Computed values

crystal & space group & functional & total spin moment [μB/formula unit] \\
\hline
AgCuB$_2$S$_4$ & I$\bar{4}$ & r²SCAN & 0.00 \\